Calculated properties

| formula | symmetry | theory | result |
|---|---|---|---|
| hexagonal Cu₂HfRuS₅ | P6₃/mmc, #194 | r²SCAN+rVV10 | conventional cell volume (Z = 2) 360.2 Å³ |
| rhombohedral Fe₆IrGa | R-3m, #166 | DFT-PBEsol | conventional cell volume (hexagonal axes, Z = 3) 284.4 Å³; volume per atom 11.85 Å³ |